DFT results

Calculations on In4SbAs3Si4S4 (R3m) with GGA-PBEsol yield a unit cell volume (hexagonal axes) of 1164 Å³ and a number of formula units Z of 3.
With GGA-PBE, we obtain for Na4Cl3F (Pm-3m) a unit cell volume of 168.0 Å³ and a number of atoms in the cell of 8.
With HSE06+D3, we obtain for ordered Ga0.5Al0.5As (R3m) a unit cell volume (hexagonal axes) of 530.2 Å³, a number of atoms in the cell of 24 and a volume per atom of 22.09 Å³.
With PET-OMAD-S+D3(BJ) (machine-learned potential), we obtain for Mo3S2Te4 (P3m1) a unit cell volume (9 atoms) of 190.0 Å³.
With GGA-PBE, we obtain for Ca2CdSb2 (Pnma) a unit cell volume (Z = 4) of 605.0 Å³.
Calculations on K3TeO3F3 (R3) with r²SCAN yield a unit cell volume (hexagonal axes, Z = 3) of 513.3 Å³.
Calculations on GdCrC2 (Amm2) with r²SCAN yield a unit cell volume of 105.5 Å³ and a number of atoms in the cell of 8.
With r²SCAN, we obtain for Ba3CaMg5Bi6 (P31m) a unit cell volume (Z = 1) of 531.6 Å³ and a volume per atom of 35.44 Å³.
Calculations on HfSi2GeO8 (Cmmm) with PET-OMAD-S (machine-learned potential) yield a unit cell volume of 225.0 Å³ and a number of formula units Z of 2.
Calculations on YGaN2 (P4/mmm) with rSCAN yield a unit cell volume of 50.25 Å³ and a number of atoms in the cell of 4.
With AM05, we obtain for Sn2Se (P6_3/mmc) a unit cell volume (Z = 2) of 153.4 Å³.
With LAK, we obtain for WFe2Al (I4/mmm) a unit cell volume of 110.2 Å³ and a number of atoms in the cell of 8.
With SevenNet-0 (machine-learned potential), we obtain for SnS2 (tin(IV) sulfide) (P2_1) a unit cell volume of 371.8 Å³, a number of formula units Z of 4 and a volume per atom of 30.98 Å³.
Calculations on Zr2Ti3RuN6 (C2/m) with GGA-PBEsol yield a unit cell volume of 245.6 Å³, a number of atoms in the cell of 24 and a volume per atom of 10.23 Å³.
Calculations on Y3ZrIr4 (P4/mmm) with GGA-PBEsol yield a unit cell volume of 151.6 Å³ and a number of atoms in the cell of 8.
With GGA-PBEsol, we obtain for La2RuAlO6 (I4/m) a unit cell volume (Z = 2) of 229.3 Å³.
With rVV10, we obtain for PtSSe (Pm) a unit cell volume (12 atoms) of 246.9 Å³ and a volume per atom of 20.57 Å³.
With SCAN, we obtain for CuAg2InTiSe4 (P-42m) a unit cell volume of 237.6 Å³ and a number of formula units Z of 1.
Calculations on CsCdPdF6 (Imma) with r²SCAN yield a unit cell volume (36 atoms) of 649.1 Å³.
With r2SCAN+rVV10, we obtain for Pd5Te3 (Ama2) a unit cell volume (32 atoms) of 653.1 Å³.
Calculations on Ni7Pt (Fm-3m) with r²SCAN yield a unit cell volume of 361.0 Å³ and a number of atoms in the cell of 32.
Calculations on Li2CdZnIn2As2P2 (Fmm2) with r²SCAN yield a unit cell volume of 862.4 Å³ and a number of formula units Z of 4.
Calculations on Rb2VF4 (I4/mmm) with r²SCAN yield a unit cell volume of 239.1 Å³ and a number of atoms in the cell of 14.
With MACE-MPA-0 (machine-learned potential), we obtain for VSn2 (P6_222) a unit cell volume of 179.4 Å³ and a number of formula units Z of 3.
With r2SCAN+rVV10, we obtain for Tl2MnSiS4 (C2/c) a unit cell volume of 801.3 Å³ and a number of atoms in the cell of 32.
With r2SCAN+D3(BJ), we obtain for Ta2HgBr6 (C2/m) a unit cell volume (Z = 2) of 503.0 Å³.
With r²SCAN, we obtain for Sr2PtSn (P2_1/m) a unit cell volume (8 atoms) of 252.6 Å³.
Calculations on Nb4Ga3Al (Pmm2) with PET-OMat-S (machine-learned potential) yield a unit cell volume of 134.8 Å³ and a number of atoms in the cell of 8.
With GGA-PBEsol, we obtain for Cd2HgTe3 (Cc) a unit cell volume (24 atoms) of 824.0 Å³ and a volume per atom of 34.33 Å³.
With MEAM (force field), we obtain for FeCoNi2 (Cm) a unit cell volume of 90.15 Å³ and a number of atoms in the cell of 8.
With SOGGA, we obtain for TaNb2IrNi2 (I4/mmm) a unit cell volume of 344.7 Å³ and a number of atoms in the cell of 24.
With r²SCAN, we obtain for SrTiO (P-3m1) a unit cell volume (Z = 2) of 105.3 Å³.